r2SCAN + spin-orbit coupling run on trigonal MgCaSrF6 (space group P-31c), p-type transport (remark: The holes are so heavy that they may hop rather than move in bands, which the calculation assumes) finished: thermoelectric power at 900 K and a carrier density of 1e+18 cm⁻³ = 925 uV/K, thermoelectric power at 900 K and a carrier density of 1e+19 cm⁻³ = 727 uV/K, thermoelectric power at 900 K and a carrier density of 1e+20 cm⁻³ = 528 uV/K, thermoelectric power at 900 K and a carrier density of 1e+21 cm⁻³ = 329 uV/K
DFT-r2SCAN run on monoclinic Pt5As2 (space group C2/c) finished: mean Bader atomic volume of platinum = 17.6 Å³, mean Bader atomic volume of arsenic = 13.8 Å³
HSE06 + spin-orbit coupling run on Li2O2 (space group C2/m), electrons finished: highest power factor normalised by the relaxation time at 300 K = 10 ×10¹⁰ W/(m K² s), highest power factor normalised by the relaxation time at 600 K = 26 ×10¹⁰ W/(m K² s), highest power factor normalised by the relaxation time at 900 K = 44 ×10¹⁰ W/(m K² s)
r2SCAN+rVV10 run on MoO2(100) covered by Cu(111) finished: work of interfacial separation per unit area = 1.44 J/m2, min(W_sep, 2γ_metal) = 1.44 J/m2, angle of contact = 103 degrees, interfacial spacing d = 1.78 Å
DFT-HSE06 run on I-42d CuGaSe2(110) on F-43m SiGe(110) (remark: not checked against measurements) finished: valence band lineup (CuGaSe2 measured from SiGe) = -0.74 eV
DFT-r2SCAN run on cubic GaAuPdMg (space group F-43m) finished: C_abs/V of a small sphere in water (400–700 nm) = 26 μm²/μm³, C_abs/V of a small sphere in water (700–1350 nm) = 1.4 μm²/μm³
DFT-PBEsol run on monoclinic Ga2HfF8 (space group C2/m) (remark: doubtful) finished: effective mass of electrons = 1.04 m0
DFT-r2SCAN run on MgAu4Zn3 (space group P4/mmm) finished: mean Bader charge on magnesium atoms = 1.64 e, mean Bader charge on gold atoms = -0.84 e, mean Bader charge on zinc atoms = 0.58 e
DFT-r2SCAN run on orthorhombic Zn3Au2Sr3 (space group Cmcm) finished: D(EF) = 0.62 per eV per atom
r2SCAN+rVV10 shifted to the HSE06 gap run on trigonal Cd2SrRb3Br9 (space group P-3m1) finished: long-wavelength limit of the optical refractive index n∞ = 1.78, electronic dielectric constant = 3.19, refractive index n (λ = 589 nm) = 1.83, birefringence in the long-wavelength limit = 0.000, birefringence at a wavelength of 589 nm = 0.001, νd = 24
r2SCAN+rVV10 run on rock-salt TlBr (space group Fm-3m) finished: band-gap shift per unit pressure = -178 meV/GPa, theoretical band-gap deformation potential dE_g/d ln V = 3.92 eV, theoretical volume deformation potential of the minimum direct band gap = 3.92 eV, bulk modulus = 22.0 GPa; vs measured: TlBr (Pm-3m): bulk modulus 22.4 GPa
r2SCAN with HSE06 band edges run on BaCO3 (space group Pmmn), Ba vacancy, in the growth that favours it most finished: formation energy with the Fermi level at midgap = -1.56 eV
DFT-r2SCAN run on Cs (space group Im-3m) finished: E above hull = 0.0 meV/atom, energy of cohesion = 0.68 eV per atom, calculated density = 1.79 g cm⁻³; vs measured: cohesive energy 18.8 kcal/mol (298 K), density 1.87 g/cm³ (bcc, 298 K)
DFT (LDA) run on hexagonal HgP2 (space group P63/mmc) (remark: doubtful: it relaxed to a cell whose proportions differ from the given one's by over 8%) finished: min. optical phonon freq. at Γ (imag. as negative) = 17.46 cm^-1
DFT-r2SCAN run on triclinic FeLaN3 (space group P-1) finished: stiffness matrix element C11 = 255 GPa, stiffness matrix element C12 = 60.8 GPa, stiffness matrix element C13 = 109 GPa, stiffness matrix element C22 = 171 GPa, stiffness matrix element C23 = 69.4 GPa, stiffness matrix element C33 = 223 GPa
r2SCAN+U run on Cu3Cr(PO4)4 (space group Pm) finished: formation energy per atom = -1.81 eV per atom
r2SCAN+rVV10 run on I41/amd Sn(110) on I41/amd GdVO4(110) (remark: this method failed a lab check: work of separation) finished: interface separation energy = 0.46 J/m2
DFT-r2SCAN run on monoclinic Zn3TeS2 (space group Cc) finished: distance between the nearest zinc and sulfur atoms = 2.34 Å, distance between the nearest zinc and tellurium atoms = 2.59 Å
rigid-ion Morse (force field) run on monoclinic ordered Sr0.2Ba0.8O (space group C2/m) finished: Hill shear modulus = 30.97 GPa, VRH-averaged elastic modulus E = 79.25 GPa, isotropic Poisson ratio (VRH) = 0.279, vL (polycrystal) = 4.122 km/s, S-wave velocity of the polycrystalline material = 2.281 km/s, θD from the mean sound velocity = 278.8 K
DFT-r2SCAN run on YMnAlS4 (space group Imma), at 300 K finished: phonon thermal conductivity = 3.8 W m⁻¹ K⁻¹, isotopically pure lattice thermal conductivity = 3.8 W m⁻¹ K⁻¹, lattice thermal conductivity of a polycrystal with 100 nm grains = 2.2 W m⁻¹ K⁻¹, phonon thermal diffusivity = 2.1 mm²/s, constant-volume heat capacity = 1.75 MJ/(m³ K), heat-capacity-weighted anharmonic linewidth (% of frequency) = 3.0
the study of a defect (r2SCAN+rVV10, against HSE06's band edges) run on triclinic TeSe3O (space group P1), Zr(Te) defect finished: defect formation enthalpy at mid-gap EF under the growth conditions most favourable to the defect = 1.97 eV
r2SCAN+rVV10 run on trigonal SnTlRbCl6 (space group P-31c) finished: mean Bader atomic volume of rubidium = 29.8 Å³, mean Bader atomic volume of thallium = 33.5 Å³, mean Bader atomic volume of tin = 12.5 Å³, mean Bader atomic volume of chlorine = 33.2 Å³
DFT-r2SCAN run on Sc4HfNi5 (space group P4/mmm) finished: unscreened intraband plasma energy = 5.65 eV, minimum unscreened plasma energy over polarizations = 5.16 eV, lowest plasmon energy = 13.62 eV, total solar absorptance of an opaque surface = 42 %, T_lum (film thickness 10 nm) = 45 %, width of the hyperbolic region = 0.00 eV
DFT-r2SCAN run on tetragonal VTaC2 (space group I41/amd), H(i) defect finished: M_tot(host cell + one H atom) − M_tot(host cell) = 0.08 μ_B
DFT-r2SCAN run on La2ScHfP4 (space group P2/m) finished: mean Bader atomic volume of lanthanum = 21.4 Å³, mean Bader atomic volume of scandium = 11.1 Å³, mean Bader atomic volume of hafnium = 14.1 Å³, mean Bader atomic volume of phosphorus = 28.0 Å³
r2SCAN+rVV10 run on Fm-3m TaC(100) on P63/mmc Ti2AlC(0001) finished: interface separation energy = 3.96 J/m2, smallest cross-interface atomic separation = 2.22 Å, contact potential difference = -1.18 eV
DFT-HSE06 run on orthorhombic LiVO5Te (space group P212121), H(i) defect finished: (+/0) defect level above the top of the valence band = 1.68 eV, (+/0) defect level below the bottom of the conduction band = 2.34 eV
r2SCAN + spin-orbit coupling run on rhombohedral ordered Mg0.2Cd0.8Se (space group R3m), p-type transport finished: thermoelectric power at 300 K and a carrier density of 1e+18 cm⁻³ = 456 uV/K, thermoelectric power at 300 K and a carrier density of 1e+19 cm⁻³ = 263 uV/K, thermoelectric power at 300 K and a carrier density of 1e+20 cm⁻³ = 113 uV/K, thermoelectric power at 300 K and a carrier density of 1e+21 cm⁻³ = 44 uV/K
DFT-r2SCAN run on monoclinic PaLi3S4 (space group P2/c) finished: 6d orbital population per Pa atom (occupied states) = 2.8, 5f orbital population per Pa atom (occupied states) = 1.7, barycentre of the filled part of the Pa 5f band referenced to the valence band edge Ev = -1.11 eV, 3p orbital population per S atom (occupied states) = 4.7, barycentre of the filled part of the S 3p band referenced to the valence band edge Ev = -1.60 eV
DFT-r2SCAN run on monoclinic Y2Si9B36C (space group Cm) finished: compression modulus = 173 GPa
DFT-r2SCAN run on (TiO2)0.39(SiO2)0.37(HfO2)0.24 glass (remark: a learned potential made the glass) finished: low-frequency dielectric constant = 13.052
r2SCAN+rVV10 run on orthorhombic InYTe3 (space group Cmc21) finished: theoretical energy band gap = 1.07 eV